SrCu4P2 in R-3m by r2SCAN → volume 15.6 Å3/atom
Sn₂CaO₅ in C2/c by rigid-ion Morse (force field) → volume 14.2 Å3/atom